DFT results

r²SCAN+rVV10 predicts that monoclinic Dy2Rb3S6Y (space group C2/m, no. 12) has an enthalpy of formation of -2.18 eV atom⁻¹. r²SCAN+SOC predicts that tetragonal CuHfPt2 (space group I4/mmm, no. 139) has an enthalpy of formation of -0.91 eV atom⁻¹.